First-principles data

Crystal; Symmetry; Method; SOC-induced valence-band spin splitting [meV]; Spin splitting of the conduction band [meV]
Cs4HTeBr; I4mm; r²SCAN + spin-orbit coupling; 0.00; 0.00